Computed values

GaLiSeS (P21/c) | PBE | total spin moment per formula unit: 0.00 μB
Ba3Ta2O8 (R-3m) | HSE06 | net moment: 0.00 μB/formula unit
NaLi2NbO4 (Pc) | HSE06 | total magnetic moment: 0.00 μB per formula unit
PbAg2Te2S (Cmc21) | r2SCAN+rVV10 | total magnetic moment per formula unit: 0.00 μB
AlFeCsF6 (Pnma) | r2SCAN+U | magnetic moment: 0.00 μB/formula unit
GaFe3Ge2 (Cmmm) | HISS (remark: another spin order may be lower) | magnetic moment per formula unit: 7.81 μB
Ni2Co2Ru3 (Cm) | HSE06 (remark: another spin order may be lower) | magnetic moment per formula unit: 9.11 μB
Nb2Fe3Co (R-3m) | AM05 | total magnetic moment: 4.31 μB per formula unit
alpha-GeTe (R3m) | r2SCAN+rVV10 | magnetic moment: 0.00 μB per formula unit
CuAlSiTe4 (I-4) | HSE06+D3 | net magnetisation per formula unit: 0.00 μB
TaLi3S4 (C2) | r2SCAN | net magnetisation per formula unit: 0.00 μB
Co3Hf3Ge2Si (P-6) | PBEsol (remark: doubtful) | magnetic moment: 0.31 μB/formula unit